Task: estimate the r²SCAN result for V2MnCoIr2Al2 in P-4m2.
Answer: density of electronic states at εF 0.49 per eV per atom